Q: What does DFT-r2SCAN give for NaLiPbF6 (space group P-31c, trigonal)?
A: The nearest neighbours (Li–F) is 2.03 Å, the nearest neighbours (Pb–F) is 2.08 Å and the nearest neighbours (Na–F) is 2.32 Å.

Q: What does r2SCAN+rVV10 give for CsH2I (space group Pmmn, orthorhombic)?
A: The nearest neighbours (H–H) is 0.75 Å, the nearest neighbours (H–I) is 3.09 Å and the nearest neighbours (Cs–H) is 3.24 Å.

Task: estimate the DFT-r2SCAN result for NaCd(CO3)2 (space group C2/c).
Answer: nearest neighbours (C–O) 1.26 Å, nearest neighbours (Cd–O) 2.25 Å and nearest neighbours (Na–O) 2.32 Å

Q: What does r2SCAN+rVV10 give for Ca2YHfBi4 (space group P2/m)?
A: The nearest neighbours (Hf–Bi) is 3.00 Å, the nearest neighbours (Y–Bi) is 3.11 Å and the nearest neighbours (Ca–Bi) is 3.16 Å.

Q: What does DFT-r2SCAN give for Hf3ZrSi2 (space group Fmm2, orthorhombic)?
A: The nearest neighbours (Si–Si) is 2.60 Å, the nearest neighbours (Hf–Si) is 2.79 Å and the nearest neighbours (Zr–Si) is 2.81 Å.

Task: estimate the r2SCAN+U result for V2MoF8 (space group C2/m, monoclinic).
Answer: nearest neighbours (V–F) 1.93 Å and nearest neighbours (Mo–F) 2.06 Å

Q: What does DFT-r2SCAN give for yttrium dicarbide (space group C2/m, monoclinic)?
A: The nearest neighbours (C–C) is 1.32 Å and the nearest neighbours (Y–C) is 2.36 Å.

Q: What does DFT-r2SCAN give for Ni3Cu (space group P4/mmm)?
A: The nearest neighbours (Ni–Ni) is 2.44 Å and the nearest neighbours (Cu–Cu) is 2.47 Å.

Task: estimate the DFT-r2SCAN result for Y4MgCo (space group F-43m, cubic).
Answer: nearest neighbours (Y–Co) 2.78 Å, nearest neighbours (Mg–Mg) 3.03 Å and nearest neighbours (Y–Mg) 3.32 Å

Task: estimate the r2SCAN+U result for orthorhombic lutetium chromite.
Answer: nearest neighbours (Cr–O) 1.98 Å and nearest neighbours (Lu–O) 2.17 Å

Q: What does DFT-r2SCAN give for LiCe2AgO2Te2 (space group P-4m2, tetragonal)?
A: The nearest neighbours (Ce–O) is 2.39 Å, the nearest neighbours (Ag–Te) is 2.82 Å and the nearest neighbours (Li–Te) is 2.82 Å.

Q: What does r2SCAN+rVV10 give for Tl2AuSbBr6 (space group P1)?
A: The nearest neighbours (Au–Br) is 2.42 Å, the nearest neighbours (Sb–Br) is 2.66 Å, the nearest neighbours (Tl–Au) is 3.17 Å and the nearest neighbours (Tl–Br) is 3.20 Å.

Task: estimate the DFT-r2SCAN result for ErPt (space group Pnma).
Answer: nearest neighbours (Er–Pt) 2.83 Å

Task: estimate the r2SCAN+rVV10 result for Cs3TiBr7 (space group P4/mbm).
Answer: nearest neighbours (Ti–Br) 2.50 Å and nearest neighbours (Cs–Br) 3.58 Å

Task: estimate the DFT-r2SCAN result for Li2IrO4 (space group C2/m, monoclinic).
Answer: nearest neighbours (Ir–O) 1.84 Å and nearest neighbours (Li–O) 1.89 Å

Task: estimate the r2SCAN+rVV10 result for Tl2PdI4 (space group P4/mmm, tetragonal).
Answer: nearest neighbours (Pd–I) 2.63 Å and nearest neighbours (Tl–I) 3.57 Å

Task: estimate the DFT-r2SCAN result for RuPd4Zn5 (space group Pmmm, orthorhombic).
Answer: nearest neighbours (Pd–Zn) 2.61 Å and nearest neighbours (Ru–Zn) 2.61 Å

Q: What does DFT-r2SCAN give for La4Pt2O (space group I4/mmm, tetragonal)?
A: The nearest neighbours (La–O) is 2.47 Å and the nearest neighbours (La–Pt) is 2.73 Å.

Task: estimate the r2SCAN+rVV10 result for Fr2Ca3I8 (space group C2/m).
Answer: nearest neighbours (Ca–I) 3.09 Å and nearest neighbours (Fr–I) 3.81 Å

Task: estimate the r2SCAN+rVV10 result for Rb3PmSm2S6 (space group C2/m, monoclinic).
Answer: nearest neighbours (Sm–S) 2.82 Å, nearest neighbours (Pm–S) 2.84 Å and nearest neighbours (Rb–S) 3.31 Å

Task: estimate the DFT-r2SCAN result for V9W4 (space group R-3m, rhombohedral).
Answer: nearest neighbours (V–V) 2.29 Å and nearest neighbours (V–W) 2.76 Å

Task: estimate the DFT-r2SCAN result for PdGa3 (space group Pnma, orthorhombic).
Answer: nearest neighbours (Pd–Ga) 2.53 Å

Task: estimate the DFT-r2SCAN result for BaSr2 (space group Cmcm, orthorhombic).
Answer: nearest neighbours (Ba–Sr) 4.37 Å

Task: estimate the DFT-r2SCAN result for HfRhCuSn (space group F-43m, cubic).
Answer: nearest neighbours (Cu–Sn) 2.78 Å, nearest neighbours (Hf–Rh) 2.78 Å and nearest neighbours (Rh–Sn) 2.78 Å

Q: What does DFT-r2SCAN give for Nb2RuB2 (space group Immm, orthorhombic)?
A: The nearest neighbours (B–B) is 1.79 Å, the nearest neighbours (Ru–B) is 2.23 Å and the nearest neighbours (Nb–B) is 2.42 Å.

Q: What does r2SCAN+rVV10 give for C7H12INO (space group P-1, triclinic)?
A: The nearest neighbours (H–N) is 1.03 Å, the nearest neighbours (C–H) is 1.09 Å, the nearest neighbours (C–O) is 1.24 Å and the nearest neighbours (C–I) is 2.21 Å.

Q: What does r2SCAN+rVV10 give for CsK4AuAs2 (space group P63/mmc)?
A: The nearest neighbours (Au–As) is 2.50 Å, the nearest neighbours (K–As) is 3.23 Å and the nearest neighbours (Cs–Au) is 3.35 Å.

Task: estimate the r2SCAN+U result for Ba4YNp3O12 (space group C2/m).
Answer: nearest neighbours (Np–O) 2.11 Å, nearest neighbours (Y–O) 2.25 Å and nearest neighbours (Ba–O) 2.68 Å

Q: What does r2SCAN+rVV10 give for PtSe (space group R-3m, rhombohedral)?
A: The nearest neighbours (Pt–Se) is 2.44 Å.

Q: What does DFT-r2SCAN give for MnPd3In2 (space group P4/mmm, tetragonal)?
A: The nearest neighbours (Mn–Pd) is 2.73 Å and the nearest neighbours (Pd–In) is 2.80 Å.

Task: estimate the DFT-r2SCAN result for VMn3Ni12 (space group P4/mmm, tetragonal).
Answer: nearest neighbours (Ni–Ni) 2.46 Å, nearest neighbours (V–Ni) 2.46 Å and nearest neighbours (Mn–Ni) 2.49 Å

Task: estimate the r2SCAN+rVV10 result for CsIBr2 (space group R-3m).
Answer: nearest neighbours (I–Br) 2.72 Å and nearest neighbours (Cs–Br) 3.62 Å